Mg2Cd3TeS4 (space group I-4m2) by DD-RSH-CAM with spin-orbit coupling => calculated smallest vertical gap relative to the band gap Eg, both from DD-RSH-CAM 0.00 eV